Computed values

Ca5SnS6 in C2/m, at 600 K | DFT-r2SCAN | phonon frequency at 50% of cumulative κ_lat (grain size 100 nm): 118 1/cm | phonon frequency at 90% of cumulative κ_lat (grain size 100 nm): 253 1/cm
tetragonal lanthanum oxyfluoride, at 600 K | DFT-r2SCAN | phonon frequency at 50% of cumulative κ_lat (grain size 100 nm): 100 1/cm | phonon frequency at 90% of cumulative κ_lat (grain size 100 nm): 347 1/cm
MgSi(BO3)2 in R-3, at 600 K | DFT-r2SCAN | phonon frequency at 50% of cumulative κ_lat (grain size 100 nm): 186 1/cm | phonon frequency at 90% of cumulative κ_lat (grain size 100 nm): 441 1/cm
MnNbVO6 in Cm, at 300 K | r2SCAN+U | phonon frequency at 50% of cumulative κ_lat (grain size 100 nm): 101 1/cm | phonon frequency at 90% of cumulative κ_lat (grain size 100 nm): 498 1/cm
YTiSbO6 in P312, at 300 K | DFT-r2SCAN | phonon frequency at 50% of cumulative κ_lat (grain size 100 nm): 89 1/cm | phonon frequency at 90% of cumulative κ_lat (grain size 100 nm): 228 1/cm
K2BeO2 in P21/c, at 300 K | DFT-r2SCAN | phonon frequency at 50% of cumulative κ_lat (grain size 100 nm): 53 1/cm | phonon frequency at 90% of cumulative κ_lat (grain size 100 nm): 194 1/cm
Sn5Se7 in C2/m, at 300 K | r2SCAN+rVV10 | phonon frequency at 50% of cumulative κ_lat (grain size 100 nm): 43 1/cm | phonon frequency at 90% of cumulative κ_lat (grain size 100 nm): 103 1/cm
BaAlGeH in P3m1, at 600 K | DFT-r2SCAN | phonon frequency at 50% of cumulative κ_lat (grain size 100 nm): 70 1/cm | phonon frequency at 90% of cumulative κ_lat (grain size 100 nm): 135 1/cm
ZnSnSbAs in I212121, at 300 K | r2SCAN+rVV10 | phonon frequency at 50% of cumulative κ_lat (grain size 100 nm): 51 1/cm | phonon frequency at 90% of cumulative κ_lat (grain size 100 nm): 106 1/cm
cerium sulfide iodide in Pbca, at 600 K | r2SCAN+rVV10 | phonon frequency at 50% of cumulative κ_lat (grain size 100 nm): 45 1/cm | phonon frequency at 90% of cumulative κ_lat (grain size 100 nm): 214 1/cm
Ba3NiSn2O9 in P-3m1, at 300 K | r2SCAN+U | phonon frequency at 50% of cumulative κ_lat (grain size 100 nm): 75 1/cm | phonon frequency at 90% of cumulative κ_lat (grain size 100 nm): 259 1/cm
CoAl4B2O10 in P21/c, at 300 K | r2SCAN+U | phonon frequency at 50% of cumulative κ_lat (grain size 100 nm): 134 1/cm | phonon frequency at 90% of cumulative κ_lat (grain size 100 nm): 348 1/cm
tin selenohypodiphosphate in P21/c, at 300 K | r2SCAN+rVV10 | phonon frequency at 50% of cumulative κ_lat (grain size 100 nm): 25 1/cm | phonon frequency at 90% of cumulative κ_lat (grain size 100 nm): 83 1/cm
BiCrTiO6 in P42nm, at 600 K | r2SCAN+U | phonon frequency at 50% of cumulative κ_lat (grain size 100 nm): 84 1/cm | phonon frequency at 90% of cumulative κ_lat (grain size 100 nm): 274 1/cm
Ba2ZnSb2 in Cmc21, at 300 K | r2SCAN+rVV10 | phonon frequency at 50% of cumulative κ_lat (grain size 100 nm): 34 1/cm | phonon frequency at 90% of cumulative κ_lat (grain size 100 nm): 93 1/cm
Ac2SiI2 in R-3m, at 600 K | r2SCAN+rVV10 | phonon frequency at 50% of cumulative κ_lat (grain size 100 nm): 37 1/cm | phonon frequency at 90% of cumulative κ_lat (grain size 100 nm): 95 1/cm